DFT results

crystal & symmetry & functional & result \\
\hline
double perovskite LiPr2OsO6 & - & DFT-r2SCAN & total magnetization excluding 4f moments 0.00 μB per formula unit \\
Br2 P1 Pu1 Tb1 & P3m1, No. 156 & r²SCAN+rVV10 & total magnetization excluding 4f moments 5.61 μB per formula unit; non-4f contribution to the magnetisation 0.47 T; percent spin polarization at the Fermi level excluding 4f moments 33 \\